First-principles data

formula  symmetry  method  ρ$_{calc}$ [g/cm3]  energy above the convex hull of competing phases [meV/atom]  cohesive energy per atom [eV atom⁻¹]  density of states at the Fermi energy [per eV per atom]
tetragonal HfTe  P4/nmm, #129  DFT-r2SCAN  9.85  27  5.10  0.60